Calculated properties

Within r2SCAN with spin–orbit coupling, electrons in monoclinic RbH2PO4 (P21/m) is found to have a Seebeck coefficient at 300 K (doping 1e+18 per cm³) of -403 μV/K, a Seebeck coefficient at 300 K (doping 1e+19 per cm³) of -213 μV/K and a Seebeck coefficient at 300 K (doping 1e+20 per cm³) of -68 μV/K. Electrons in Be4Te3Se (P-4m2) was studied in r2SCAN with spin–orbit coupling, where its Seebeck coefficient at 300 K (doping 1e+18 per cm³) equals -409 μV/K, its Seebeck coefficient at 300 K (doping 1e+19 per cm³) equals -223 μV/K, its Seebeck coefficient at 300 K (doping 1e+20 per cm³) equals -98 μV/K and its Seebeck coefficient at 300 K (doping 1e+21 per cm³) equals -30 μV/K. P-type conduction in PTm (Fm-3m) was studied in r2SCAN with spin–orbit coupling (remark: The undoped crystal's own electrons and holes change the coefficient by 10 μV/K or more up to 10²¹ per cm³ at 300 K, up to 10²¹ at 600 K and up to 10²¹ at 900 K, and the second set's often at heavier doping and lower temperature too. Those values, of which some even have their sign reversed, hang on the overlap, and on giving electrons and holes the same relaxation time. r2SCAN can close a real gap. In the DFT code and without spin-orbit coupling, HSE06 gives these bands no gap), where its Seebeck coefficient at 300 K (doping 1e+18 per cm³) equals -5 μV/K, its Seebeck coefficient at 300 K (doping 1e+19 per cm³) equals -5 μV/K, its Seebeck coefficient at 300 K (doping 1e+20 per cm³) equals -4 μV/K and its Seebeck coefficient at 300 K (doping 1e+21 per cm³) equals 8 μV/K. P-type conduction in rocksalt OSr (Fm-3m) was studied in r2SCAN with spin–orbit coupling, where its Seebeck coefficient at 300 K (doping 1e+18 per cm³) equals 719 μV/K, its Seebeck coefficient at 300 K (doping 1e+19 per cm³) equals 522 μV/K, its Seebeck coefficient at 300 K (doping 1e+20 per cm³) equals 333 μV/K and its Seebeck coefficient at 300 K (doping 1e+21 per cm³) equals 180 μV/K.